BaLaPd2Sn4 (space group Amm2, No. 38); r2SCAN; CIELAB lightness L* 74; CIE a* -1; CIELAB yellow-blue coordinate b* 2; chroma in the CIE L*a*b* colour space 2
NiRuAl2 (space group P4/mmm); r2SCAN; CIELAB lightness L* 78; CIE a* 0.00; CIELAB yellow-blue coordinate b* 8; chroma in the CIE L*a*b* colour space 8
AlHf3Mn2 (space group P4/mmm, No. 123); r2SCAN; CIELAB lightness L* 80; CIE a* -4; CIELAB yellow-blue coordinate b* 0.00; chroma in the CIE L*a*b* colour space 4
CuMg5Pt6 (space group Immm, No. 71); r2SCAN; CIELAB lightness L* 82; CIE a* 1; CIELAB yellow-blue coordinate b* 4; chroma in the CIE L*a*b* colour space 4
BaGaIr2Si (space group P4/nmm, No. 129); r2SCAN; CIELAB lightness L* 76; CIE a* 2; CIELAB yellow-blue coordinate b* 0.00; chroma in the CIE L*a*b* colour space 2
TlCu2S2 (space group I4/mmm); r2SCAN; CIELAB lightness L* 63; CIE a* -8; CIELAB yellow-blue coordinate b* 10; chroma in the CIE L*a*b* colour space 13
CeRh (space group Cmcm, No. 63); r2SCAN; CIELAB lightness L* 78; CIE a* 0.00; CIELAB yellow-blue coordinate b* -4; chroma in the CIE L*a*b* colour space 4
CoNiZn2 (space group P4/mmm); r2SCAN; CIELAB lightness L* 81; CIE a* 1; CIELAB yellow-blue coordinate b* 8; chroma in the CIE L*a*b* colour space 8
La2AgAu4Zn3 (space group P-4m2); r2SCAN; CIELAB lightness L* 84; CIE a* 1; CIELAB yellow-blue coordinate b* 13; chroma in the CIE L*a*b* colour space 13
Dy (space group R-3m); r2SCAN; CIELAB lightness L* 79; CIE a* 1; CIELAB yellow-blue coordinate b* -1; chroma in the CIE L*a*b* colour space 2
AlHf4N2Sn (space group P-6m2, No. 187); r2SCAN; CIELAB lightness L* 76; CIE a* 0.00; CIELAB yellow-blue coordinate b* -4; chroma in the CIE L*a*b* colour space 4
CHf6O (space group P-31c, No. 163); r2SCAN; CIELAB lightness L* 75; CIE a* -1; CIELAB yellow-blue coordinate b* 0.00; chroma in the CIE L*a*b* colour space 1
Ca2Ir3PdGe4 (space group P-4m2); r2SCAN; CIELAB lightness L* 81; CIE a* 4; CIELAB yellow-blue coordinate b* 10; chroma in the CIE L*a*b* colour space 10
Ba4O12Pa3V (space group Im-3m, No. 229); r2SCAN; CIELAB lightness L* 43; CIE a* 9; CIELAB yellow-blue coordinate b* 2; chroma in the CIE L*a*b* colour space 9
Sr2Rh3PdAs4 (space group P-4m2); r2SCAN; CIELAB lightness L* 74; CIE a* -2; CIELAB yellow-blue coordinate b* 10; chroma in the CIE L*a*b* colour space 11
Al2Nb3Pt4 (space group C2/m, No. 12); r2SCAN; CIELAB lightness L* 82; CIE a* 1; CIELAB yellow-blue coordinate b* 0.00; chroma in the CIE L*a*b* colour space 1